Calculations on NaLiSn₂ (space group R3̄m, No. 166) with DFT-r2SCAN yield a cell volume V (hexagonal axes) of 314.0 Å³ and a number of atoms in the cell of 12.